Calculated properties

1. Mg2ScTaO6(11-20) surface (space group R3), against: GaAs: band alignment (HSE06, as a correction to r²SCAN) HSE06 conduction band offset relative to GaAs 1.89 eV, HSE06 valence band offset (hole barrier) from GaAs 2.85 eV, limiting energy barrier from GaAs at the lowest-energy facet with the HSE06 hybrid functional 1.89 eV